crystal & functional & remark & ε$_{∞}$ & static dielectric constant \\
\hline
non-crystalline 13La$_{2}$O$_{3}$–24B$_{2}$O$_{3}$–10SiO$_{2}$–53MgO (mol%) & r2SCAN+rVV10 & a learned potential made the glass & 2.97 & 10.7 \\
non-crystalline 55SiO$_{2}$–25Na$_{2}$O–11CaO–8MgO–1Al$_{2}$O$_{3}$ (mol%) & r2SCAN+rVV10 & a learned potential made the glass; the cells have voids & 2.38 & 7.32 \\
non-crystalline Hf$_{0.54}$Al$_{0.46}$O$_{0.708}$N$_{0.708}$ & r2SCAN+rVV10 & a learned potential made the glass & 4.97 & 18.8 \\
non-crystalline 68.4SiO$_{2}$-13.2Na$_{2}$O-10.5P$_{2}$O$_{5}$-7.9B$_{2}$O$_{3}$ (mol%) & r2SCAN+rVV10 & a learned potential made the glass & 2.19 & 4.94 \\
non-crystalline 88.3ZnO-7.3Ga$_{2}$O$_{3}$-4.5In$_{2}$O$_{3}$ (mol%) & r2SCAN+rVV10 & a learned potential made the glass & 4.18 & 12.9 \\
non-crystalline Si$_{50}$N$_{35}$H$_{15}$ (2.273 g/cc) & r2SCAN+rVV10 & a learned potential made the glass & 6.03 & 10.0 \\
non-crystalline 68.1ZnO-23.8SnO$_{2}$-8.1In$_{2}$O$_{3}$ (mol%) & r2SCAN+rVV10 & a learned potential made the glass & 4.32 & 14.0 \\
non-crystalline As$_{26}$Se$_{74}$ & r2SCAN+rVV10 & a learned potential made the glass & 8.12 & 10.7 \\
non-crystalline As$_{30}$S$_{70}$ & r2SCAN+rVV10 & a learned potential made the glass & 5.53 & 7.49 \\
non-crystalline Zr$_{0.67}$Y$_{0.26}$Si$_{0.07}$O$_{1.014}$N$_{0.571}$ & r2SCAN+rVV10 & a learned potential made the glass & 5.53 & 26.2 \\
non-crystalline 59.3Al$_{2}$O$_{3}$-17.7Li$_{2}$O-23TiO$_{2}$ (mol%) & r2SCAN+rVV10 & a learned potential made the glass & 3.06 & 10.2 \\
amorphous Si35Zr15Te50 oxide & r2SCAN+rVV10 & a learned potential made the glass & 3.56 & 13.8 \\
amorphous Si64Sr29Al7 oxide & r2SCAN+rVV10 & a learned potential made the glass & 2.46 & 6.81 \\
non-crystalline Si$_{0.73}$Mg$_{0.27}$O$_{0.399}$N$_{0.888}$ & r2SCAN+rVV10 & a learned potential made the glass & 3.56 & 9.37 \\
amorphous Al41Hf34Si25 oxide & r2SCAN+rVV10 & a learned potential made the glass & 3.15 & 10.7 \\
non-crystalline 25Ga$_{2}$O$_{3}$-33.3SnO$_{2}$-13.9In$_{2}$O$_{3}$-27.8ZnO (mol%) & r2SCAN+rVV10 & a learned potential made the glass & 4.06 & 13.3 \\
non-crystalline 29.8In$_{2}$O$_{3}$-22.9Ga$_{2}$O$_{3}$-29ZnO-18.3SnO$_{2}$ (mol%) & r2SCAN+rVV10 & a learned potential made the glass & 4.17 & 14.8 \\
non-crystalline 50ZnO-25HfO$_{2}$-25MgO (mol%) & r2SCAN+rVV10 & a learned potential made the glass & 3.84 & 14.1 \\
non-crystalline 39.7La$_{2}$O$_{3}$-19Nb$_{2}$O$_{5}$-33.3ZrO$_{2}$-7.9HfO$_{2}$ (mol%) & r2SCAN+rVV10 & a learned potential made the glass & 4.42 & 25.4 \\
non-crystalline As$_{31}$Sb$_{26}$S$_{25}$Se$_{18}$ & r2SCAN+rVV10 & a learned potential made the glass & 10.5 & 23.6 \\
amorphous Ge43As17Se40 & r2SCAN+rVV10 & a learned potential made the glass & 12.3 & 19.7 \\
non-crystalline 69.9HfO$_{2}$-20.8MgO-5.5Nb$_{2}$O$_{5}$-3.8Al$_{2}$O$_{3}$ (mol%) & r2SCAN+rVV10 & a learned potential made the glass & 4.19 & 19.1 \\
non-crystalline Hf$_{0.62}$Si$_{0.38}$O$_{0.8}$N$_{0.8}$ & r2SCAN+rVV10 & a learned potential made the glass & 4.74 & 15.7 \\
non-crystalline 70SiO$_{2}$-20GeO$_{2}$-10SrO (mol%) & r2SCAN+rVV10 & a learned potential made the glass & 2.37 & 5.43 \\